Formula; Symmetry; Case; Theory; Force from third-order IFCs as % of that from second-order IFCs at classical thermal displacements; Percentage of the inverse lifetime of heat-carrying phonons due to four-phonon collisions; 100 × κ_C/(κ_P + κ_C)
Ba2YInO5; Cmc2_1; at 600 K; DFT-r2SCAN; 26; 17; 33
AlB2-type ZrB2; P6/mmm; at 300 K; DFT-r2SCAN; 11; 1; 0.00
Cu2CdSnSe2S2; Fmm2; at 300 K; DFT-r2SCAN; 23; 19; 2
Sr4LaO(BO3)3; Cm; at 300 K; DFT-r2SCAN; 15; 31; 29
MgPt3O6; Cmmm; at 600 K; DFT-r2SCAN; 17; 12; 2
moganite (SiO2); -; at 600 K; DFT-r2SCAN; 19; 31; 26
CdAl4Sb4S; R3m; at 300 K; r2SCAN+rVV10; 18; 21; 0.00
CuAu-I Ga0.5Al0.5As; -; at 600 K; DFT-r2SCAN; 22; 18; 0.00
RbTbS2; R-3m; at 300 K; r2SCAN+rVV10; 20; 11; 2
trirutile ZnTa2O6; -; at 300 K; DFT-r2SCAN; 15; 14; 15
Zn2GaPN4; I-4; at 600 K; DFT-r2SCAN; 18; 8; 1
Ba2SrBi2; P-3m1; at 300 K; r2SCAN+rVV10; 20; 9; 8
NiGaCr4S8; F-43m; at 300 K; DFT-r2SCAN; 17; 6; 1
TaVO4; C2/m; at 600 K; r2SCAN+U; 21; 8; 8
SrBON; P2_1/c; at 300 K; DFT-r2SCAN; 13; 6; 14
GaVO4; Cmcm; at 300 K; DFT-r2SCAN; 13; 4; 3
BiZn2VO6; P-1; at 300 K; DFT-r2SCAN; 16; 18; 20
SrMg2WN4; Pmn21; at 300 K; DFT-r2SCAN; 15; 3; 2
ZnMnTeO6; P-31c; at 300 K; r2SCAN+U; 12; 10; 3
MgV2O4; I4_1/a; at 600 K; r2SCAN+U; 23; 7; 4
B2CS; I-42d; at 600 K; DFT-r2SCAN; 13; 5; 1
La2TiVO6; P2_1/c; at 300 K; r2SCAN+U; 15; 4; 9
type-II clathrate Si; Fd-3m; at 600 K; DFT-r2SCAN; 21; 10; 2
marcasite-type RuTe2; -; at 600 K; DFT-r2SCAN; 17; 9; 1